Calculated properties

AlGa3O6 (R-3) by r²SCAN => unit-cell volume (hexagonal axes, 60 atoms) 576.6 Å³, volume per atom 9.610 Å³
Ba2Sb2Te5 (I4/mmm) by r²SCAN => unit-cell volume 639.7 Å³, number of atoms in the cell 18
V2Ca2BaO7 (Cmcm) by PBE+U => unit-cell volume 612.0 Å³, number of atoms in the cell 48, volume per atom 12.75 Å³
YbLiSi (P-6m2) by r²SCAN => unit-cell volume (9 atoms) 184.0 Å³, volume per atom 20.45 Å³